Calculated properties

| Formula | Space group | Method | Remark | Result |
|---|---|---|---|---|
| TiAlO3 | R3c | SevenNet-0 (machine-learned potential) | - | cell volume V (hexagonal axes) 294.4 Å³; number of formula units Z 6 |
| hcp Al | - | RPBE | - | volume of the unit cell 33.55 Å³; number of atoms in the cell 2 |
| Cd8Se2Te3S3 | Pm | PBE | - | unit cell volume 489.8 Å³; number of atoms in the cell 16; volume per atom 30.61 Å³ |
| ordered Ga$_{0.5}$Al$_{1.5}$NAs | Cm | r²SCAN | - | unit-cell volume (16 atoms) 251.0 Å³ |
| wolframite-type GaNbO$_{4}$ | - | HSE06 | - | cell volume (12 atoms) 126.8 Å³ |
| W$_{2}$MoTaS$_{8}$ (tungsten molybdenum tantalum sulfide) | P-6m2 | GFN1-xTB (tight binding) | - | volume of the unit cell (12 atoms) 205.7 Å³ |
| HgZnSe$_{2}$ (mercury zinc selenide) | P3m1 | PET-MAD-S 1.6 (machine-learned potential) | - | cell volume V 104.4 Å³; number of formula units Z 1; volume per atom 26.10 Å³ |
| intermetallic Ta$_{6}$AlSn | Pm-3 | MACE-MPA-0 (machine-learned potential) | - | unit cell volume (8 atoms) 144.1 Å³ |
| CBiO$_{3}$ | R-3m | rVV10 | - | unit-cell volume (hexagonal axes) 417.8 Å³; number of atoms in the cell 30 |
| intermetallic HfCoGa$_{5}$ | I4/mmm | r²SCAN | - | cell volume 441.3 Å³; number of formula units Z 4 |
| MgGa2SiN4 | I-42m | PBEsol | - | volume of the unit cell (Z = 2) 175.6 Å³ |
| intermetallic ThCo$_{2}$ | P6/mmm | PBEsol | - | volume of the conventional unit cell (3 atoms) 51.39 Å³ |
| rock salt AlP | Fm-3m | GFN1-xTB (tight binding) | - | cell volume V 138.9 Å³; number of atoms in the cell 8 |
| Y$_{2}$SbO$_{2}$ | I4/mmm | r²SCAN | - | unit cell volume 196.2 Å³; number of atoms in the cell 10 |
| rock-salt PbTe | Fm-3m | PBEsol | - | cell volume V (Z = 4) 266.6 Å³ |
| intermetallic MgTiIrAl | F-43m | HSE06 | - | unit cell volume (16 atoms) 237.4 Å³ |
| RbKCdO$_{2}$ (rubidium potassium cadmium oxide) | I4mm | r²SCAN | - | conventional cell volume (10 atoms) 229.9 Å³ |
| CsBiKrF$_{6}$ | F-43m | r²SCAN | - | conventional cell volume (36 atoms) 1000 Å³ |
| Al2MoO6 | P21/c | r2SCAN+rVV10 | - | cell volume 387.4 Å³; number of atoms in the cell 36; volume per atom 10.76 Å³ |
| Rb3Hg4Bi2 | C2/m | PBEsol | - | cell volume (Z = 2) 668.0 Å³; volume per atom 37.11 Å³ |
| GeC$_{7}$ | P-6m2 | GFN1-xTB (tight binding) | - | volume of the conventional unit cell (8 atoms) 91.44 Å³ |
| intermetallic FeGa$_{2}$ | P4/mmm | PBEsol | not the ground state; doubtful | cell volume V (Z = 1) 44.35 Å³ |
| Sn$_{4}$Ge$_{6}$S$_{2}$Te$_{5}$Se$_{3}$ | Pm | MACE-MPA-0 (machine-learned potential) | - | cell volume 565.3 Å³; number of formula units Z 1 |
| YZrSb$_{2}$ (yttrium zirconium antimonide) | C2/m | HSE06 | - | unit-cell volume (8 atoms) 213.9 Å³ |